compound; symmetry; system; method; remark; E_form [eV/atom]
monoclinic MgTi2Ge2O9; C2/c; -; r2SCAN meta-GGA; -; -2.60
HfZrTiAg; P4mm; -; r2SCAN meta-GGA; -; -0.04
tetragonal intermetallic SrLaIn6; P4/mmm; -; r2SCAN meta-GGA; -; -0.48
trigonal tin platinum sulfide (SnPtS4); P3m1; 2 + 2 superlattice; r2SCAN+rVV10; doubtful: it includes the strain energy of another functional's geometry; -0.54
rhombohedral Lu5CuSe6S2; R3m; -; r2SCAN meta-GGA; -; -1.89
tetragonal mercury lead selenide (HgPbSe2); P-4m2; -; HSE06 hybrid DFT; -; -0.32
tetragonal intermetallic Co4Zn; I4/m; -; r2SCAN meta-GGA; -; 0.04
hexagonal intermetallic SrPd2; P63/mmc; -; r2SCAN meta-GGA; -; -0.63